lutetium pyrogermanate (Lu<sub>2</sub>Ge<sub>2</sub>O<sub>7</sub>) (C2/m, #12), electron transport
functional: r2SCAN with spin–orbit coupling
highest power factor over relaxation time (300 K): 2.7 ×10¹⁰ W/(m K² s)
highest power factor over relaxation time (600 K): 7.4 ×10¹⁰ W/(m K² s)
highest power factor over relaxation time (900 K): 13 ×10¹⁰ W/(m K² s)

CaHf<sub>3</sub>N<sub>4</sub> (P6<sub>3</sub>/mmc, #194)
functional: r2SCAN
interband ε2 (0.5 eV): 13
interband ε2 (0.75 eV): 4.1
interband ε2 (1 eV): 26
interband ε2 (1.25 eV): 17
interband ε2 (1.5 eV): 13
interband ε2 (2 eV): 2.8

KAg<sub>2</sub>SbBr<sub>8</sub> (P-1, #2)
functional: r2SCAN+rVV10
resistivity times mean free path along worst axis: 725 ×10⁻¹⁶ Ω m²

K<sub>2</sub>CrI<sub>4</sub> (I4/mmm, #139)
functional: r2SCAN+U+rVV10
plasma frequency: 1.71 eV
rms Fermi velocity: 6.50 ×10⁵ m/s
resistivity times mean free path: 113 ×10⁻¹⁶ Ω m²
lowest plasma frequency: 0.27 eV
highest plasma frequency: 2.08 eV
resistivity times mean free path along best axis: 75.9 ×10⁻¹⁶ Ω m²